Calculated properties

Zn3Cd2S2Se3 (space group Imm2), +1.5% biaxial strain in the (001) plane, other dimensions held by r²SCAN+D4 -> strain energy 4.394 meV atom⁻¹, average in-plane normal stress (+ tensile, − compressive) 1.945 GPa
Cs2SnAs2O6 (space group P-3m1) by DFT-r2SCAN -> root mean square atomic displacement (O, ∥ c, 298 K) 0.135 Å, rms displacement of O perpendicular to c at 298 K 0.094 Å